Simulation summary

MgZn3Se4 [P-43m], point defect Zn_Se / r2SCAN with HSE06 band edges / emission width at 300 K (hole capture at charge +1): 0.42 eV
BaZn2(AsO4)2 [P21/c], F on O's site, site 4e at 0.44 0.64 0.62 / r2SCAN with HSE06 band edges / emission width at 300 K (hole capture at charge -1): 0.68 eV
titanite-type CaGe2O5 [C2/c], point defect N_O, crystallographic site 8f, atomic coordinates (0.19, 0.44, 0.93) / r2SCAN with HSE06 band edges / emission width at 300 K (electron capture at charge 0): 0.74 eV
ScAl3N4 [Cm], point defect N_Al, on the 2a site, fractional coordinates 0.49, 0, 0.49 / r2SCAN with HSE06 band edges / emission width at 300 K (hole capture at charge -1): 0.62 eV